Computed values

| Formula | Space group | Case | Theory | Remark | Result |
|---|---|---|---|---|---|
| Sc5GaN6 | C2/m | +1% biaxial strain in the (001) plane | MS1 | - | hole mass (harmonic mean over directions) 0.445 m_e |
| In0.3125Al0.6875As0.1875P0.8125/Al0.875Ga0.125As heterostructure on Al0.875Ga0.125As(001) | - | - | HSE06 + spin-orbit coupling | - | electron barrier from the first layer into the second 0.151 eV; hole barrier from the first layer into the second -0.206 eV; calculated first layer's gap 2.040 eV; calculated second layer's gap 1.985 eV |
| K2SrPaS4 | P2/m | - | r²SCAN+rVV10 | - | volume 27.9 Å³ per atom |
| tetragonal MgTiNi | #129 | - | r2SCAN | - | formation energy -0.23 eV per atom |
| monoclinic CaGd2Po4 | #10 | - | r²SCAN+rVV10 | - | mean electron effective mass 0.42 electron masses |
| tetragonal MgIr2Si2 | #129 | - | r2SCAN | - | formation energy -0.72 eV per atom |
| orthorhombic LaAg | #63 | - | r2SCAN | - | mean Bader charge (La) 1.24 e; mean Bader charge (Ag) -1.24 e |
| hexagonal Y3Rh9Sn3Si2 | #189 | p-type carriers | HSE06 + spin-orbit coupling | - | highest power factor over relaxation time (300 K) 0.056 ×10¹⁰ W/(m K² s); highest power factor over relaxation time (600 K) 0.38 ×10¹⁰ W/(m K² s); highest power factor over relaxation time (900 K) 0.57 ×10¹⁰ W/(m K² s) |
| monoclinic Si2C3 | #12 | +1% uniaxial strain along [100] | GLLB-SC | - | hole mass (harmonic mean over directions) 0.432 m_e |
| orthorhombic YbPdInGa(0 0 1) slab | #62 | - | r2SCAN | on (001), next to Ga, In and Yb | energy of H2's fragments side by side in r2SCAN -0.34 eV |
| hexagonal CaZnSn | #194 | p-type carriers | HSE06 + spin-orbit coupling | - | Seebeck coefficient at 300 K (doping 1e+18 per cm³) -34 μV/K; Seebeck coefficient at 300 K (doping 1e+19 per cm³) -33 μV/K; Seebeck coefficient at 300 K (doping 1e+20 per cm³) -22 μV/K; Seebeck coefficient at 300 K (doping 1e+21 per cm³) 25 μV/K |
| orthorhombic Zr2Ir3Al9 | #63 | - | r2SCAN | - | states at the Fermi level 0.10 per eV per atom |
| tetragonal Ca2ZnIn | #123 | - | r2SCAN | - | absorption of a small sphere in water (400 to 700 nm) 26 μm²/μm³; absorption of a small sphere in water (700 to 1350 nm) 7.1 μm²/μm³ |
| trigonal Na3CrCl6 | #163 | - | r²SCAN+U | - | mean Bader basin volume (Na) 9.4 Å³; mean Bader basin volume (Cr) 9.2 Å³; mean Bader basin volume (Cl) 33.2 Å³ |
| hexagonal Ni6Ge2Sb | #189 | - | r2SCAN | - | quadrupole coupling size (Sb) 224 MHz; highest NQR line (Sb) 67.3 MHz |
| orthorhombic Sr4CoTaO8 | #65 | at 300 K | r²SCAN+U | - | lattice thermal conductivity 6.6 W/(m K); isotopically pure lattice thermal conductivity 6.6 W/(m K); lattice thermal conductivity in 100 nm grains 4.3 W/(m K); lattice thermal diffusivity 2.6 mm²/s; isochoric heat capacity 2.49 MJ/(m³ K); heat capacity weighted anharmonic linewidth percent of frequency 1.8 |
| hexagonal Mg3RhAu2In3 | #189 | - | r2SCAN | - | elastic constant (C11) 144 GPa; elastic constant (C12) 81.5 GPa; elastic constant (C13) 70.2 GPa; elastic constant (C33) 77.4 GPa; elastic constant (C44) 41.1 GPa |
| Li2Lu2Pd2SnSi | R3m | - | PET-OMat-S (machine-learned potential) | - | elastic constant C44 33.78 GPa; Poisson's ratio (Hill average) 0.303; longitudinal speed of sound in a polycrystal 4.145 km/s; transverse speed of sound in a polycrystal 2.205 km/s; elastic Debye temperature 283.7 K |
| monoclinic Ba2Ir2Al3 | #12 | - | r2SCAN | - | field gradient Vzz (Ba) -21.7 ×10²¹ V/m²; field gradient's asymmetry (Ba) 0.44; quadrupole coupling size (Ba) 124 MHz; highest NQR line (Ba) 63.9 MHz |
| tetragonal La2CuIn | #123 | - | r2SCAN | - | colour CIELAB (L*) 82; colour CIELAB (a*) -4; colour CIELAB (b*) 4; colour CIELAB (C*) 6 |
| VNiB2 | Pnma | - | r2SCAN | - | plasma frequency 2.75 eV; rms Fermi velocity 2.65 ×10⁵ m/s; resistivity times mean free path 18.5 ×10⁻¹⁶ Ω m²; lowest plasma frequency 1.74 eV; highest plasma frequency 3.53 eV; resistivity times mean free path along best axis 11.9 ×10⁻¹⁶ Ω m² |
| I-42d CuInSe2(110) on I-42d CuAlTe2(110), fit 3 | - | - | r²SCAN+rVV10 | this method missed its lab check | valence offset (film less substrate) -0.05 eV; conduction offset (film less substrate) -1.60 eV |
| monoclinic TlHfSe2F | #11 | - | r²SCAN+rVV10 | - | mean electron effective mass 0.71 electron masses |
| orthorhombic SrAu2Sb | #63 | - | r2SCAN | - | states at Fermi level with spin-orbit coupling 0.44 per eV per atom |